Simulation summary

orthorhombic TaWB [Cmcm]; r²SCAN; field gradient Vzz (Ta): 5.24 ×10²¹ V/m²; field gradient's asymmetry (Ta): 0.56; quadrupole coupling size (Ta): 402 MHz; highest NQR line (Ta): 83.3 MHz; field gradient Vzz (W): 3.56 ×10²¹ V/m²; field gradient's asymmetry (W): 0.38
cubic mercury pyroantimonate [Fd-3m]; r²SCAN; field gradient Vzz (Sb): -2.80 ×10²¹ V/m²; field gradient's asymmetry (Sb): 0.00; quadrupole coupling size (Sb): 36.8 MHz; highest NQR line (Sb): 11.0 MHz
monoclinic Ca<sub>2</sub>AgZnN [P2<sub>1</sub>/m]; r²SCAN; field gradient Vzz (Ag): 11.3 ×10²¹ V/m²; field gradient's asymmetry (Ag): 0.35; field gradient Vzz (Zn): -9.53 ×10²¹ V/m²; field gradient's asymmetry (Zn): 0.15; quadrupole coupling size (Zn): 28.1 MHz; highest NQR line (Zn): 8.40 MHz
tetragonal AgCu<sub>2</sub>SiSe<sub>4</sub> [I-42m]; r²SCAN; field gradient Vzz (Si): -0.25 ×10²¹ V/m²; field gradient's asymmetry (Si): 0.00; field gradient Vzz (Se): 22.2 ×10²¹ V/m²; field gradient's asymmetry (Se): 0.01